formula & symmetry & theory & result & experiment \\
\hline
FeOF & Pna21 & r²SCAN+rVV10 & ρ$_{calc}$ 4.80 g cm⁻³; signed distance to the hull of all other phases (positive above) 45 meV atom⁻¹; cohesive energy 4.99 eV atom⁻¹ & FeOF (rutile, P42/mnm): density 4.53 g/cm³ (directly observed density) \\
MgCu$_4$Sn & F$\bar{4}$3m & r2SCAN & ρ$_{calc}$ 7.74 g cm⁻³; signed distance to the hull of all other phases (positive above) -24 meV atom⁻¹; cohesive energy 3.53 eV atom⁻¹; total DOS at the Fermi energy 0.13 per eV per atom & - \\
ScNiSi & P63mc & r2SCAN & ρ$_{calc}$ 4.89 g cm⁻³; signed distance to the hull of all other phases (positive above) 81 meV atom⁻¹; cohesive energy 5.28 eV atom⁻¹; total DOS at the Fermi energy 0.69 per eV per atom & - \\
Ca$_2$PtIn & Fm$\bar{3}$m & r2SCAN & ρ$_{calc}$ 6.76 g cm⁻³; signed distance to the hull of all other phases (positive above) 175 meV atom⁻¹; cohesive energy 3.71 eV atom⁻¹; total DOS at the Fermi energy 0.52 per eV per atom & - \\
ScTeBr & Pmmn & r²SCAN+D4 & ρ$_{calc}$ 4.56 g cm⁻³ & - \\
Y5P4 & I4/m & r2SCAN & ρ$_{calc}$ 4.22 g cm⁻³; cohesive energy 5.45 eV atom⁻¹; total DOS at the Fermi energy 0.254 per eV per atom & - \\
LiGd$_4$O$_2$N$_3$ & P3m1 & r2SCAN & ρ$_{calc}$ 7.98 g cm⁻³; signed distance to the hull of all other phases (positive above) 38 meV atom⁻¹; cohesive energy 6.03 eV atom⁻¹ & - \\
In2TeSe2 & Cm & PBE & ρ$_{calc}$ 5.25 g cm⁻³; signed distance to the hull of all other phases (positive above) 30 meV atom⁻¹; cohesive energy 2.90 eV atom⁻¹ & - \\
Na3MgNbO5 & P2/c & r2SCAN & ρ$_{calc}$ 3.90 g cm⁻³; signed distance to the hull of all other phases (positive above) 23 meV atom⁻¹; cohesive energy 5.08 eV atom⁻¹ & - \\
BaTa$_2$O$_6$ & P$\bar{3}$1m & r2SCAN & ρ$_{calc}$ 7.02 g cm⁻³; signed distance to the hull of all other phases (positive above) 17 meV atom⁻¹; cohesive energy 7.15 eV atom⁻¹ & BaTa2O6 (hexagonal, P6/mmm): density 7.65 g/cm³ (experimental density) \\
La$_2$NiPtO$_6$ & R$\bar{3}$ & r2SCAN & ρ$_{calc}$ 8.46 g cm⁻³; signed distance to the hull of all other phases (positive above) 10 meV atom⁻¹; cohesive energy 5.90 eV atom⁻¹ & - \\
Na$_3$La$_2$YGe$_3$ & Amm2 & r2SCAN & ρ$_{calc}$ 4.71 g cm⁻³; cohesive energy 3.54 eV atom⁻¹; total DOS at the Fermi energy 0.06 per eV per atom & - \\
InSnSeCl & Cmcm & vdW-DF3-opt2 & ρ$_{calc}$ 5.17 g cm⁻³; signed distance to the hull of all other phases (positive above) 24 meV atom⁻¹ & - \\
Na$_4$SiO$_4$ & P$\bar{1}$ & r2SCAN & ρ$_{calc}$ 2.69 g cm⁻³; signed distance to the hull of all other phases (positive above) -71 meV atom⁻¹; cohesive energy 4.54 eV atom⁻¹ & density 2.65 g/cm³ \\
MnNiGeSb & P3m1 & r²SCAN+rVV10 & ρ$_{calc}$ 7.45 g cm⁻³; signed distance to the hull of all other phases (positive above) 77 meV atom⁻¹; cohesive energy 4.02 eV atom⁻¹; total DOS at the Fermi energy 0.37 per eV per atom & - \\
Bi2GaO4Br & P4/nbm & r²SCAN+rVV10 & ρ$_{calc}$ 8.09 g cm⁻³; signed distance to the hull of all other phases (positive above) 52 meV atom⁻¹; cohesive energy 4.17 eV atom⁻¹ & - \\